Calculated properties

## palladium monosilicide (PdSi) (Pm-3m, No. 221)
LDA results
volume of the unit cell: 27.27 Å³
number of formula units Z: 1

## Cs2Sr2BiAs (P4mm)
r2SCAN+rVV10 results
unit cell volume: 268.1 Å³
number of atoms in the cell: 6

## orthorhombic tridymite (silica) (C2221, No. 20)
Vashishta (force field) results
unit cell volume (24 atoms): 344.8 Å³

## Zn3TeSe2 (Cc, No. 9)
r2SCAN+rVV10 results
cell volume V: 581.3 Å³
number of atoms in the cell: 24
volume per atom: 24.22 Å³

## BiNb2O7 (P21/c)
r2SCAN+rVV10 results
unit cell volume: 1077 Å³
number of atoms in the cell: 80
volume per atom: 13.46 Å³

## MnFe3Co4 (Im-3m, No. 229)
PBE results
cell volume (16 atoms): 185.6 Å³

## FePt4Pd4 (I4/mmm)
SevenNet-0 (machine-learned potential) results
volume of the conventional unit cell (18 atoms): 272.6 Å³
volume per atom: 15.14 Å³

## In3GaTe2SeS (Cm, No. 8)
PET-OMAD-S+D3(BJ) (machine-learned potential) results
unit cell volume (16 atoms): 459.8 Å³
volume per atom: 28.73 Å³

## MoNi3Cu4 (P-4m2)
PET-OMat-S (machine-learned potential) results
cell volume V (8 atoms): 95.42 Å³

## Sr2RhH5 (I4mm, No. 107)
r2SCAN results
unit cell volume (Z = 2): 220.5 Å³

## W2RhAl3 (R-3m, No. 166)
SevenNet-0 (machine-learned potential) results
volume of the conventional unit cell (hexagonal axes): 262.1 Å³
number of atoms in the cell: 18

## URhGa5 (P4/mmm, No. 123)
HSE06 results
unit cell volume (7 atoms): 124.3 Å³
volume per atom: 17.76 Å³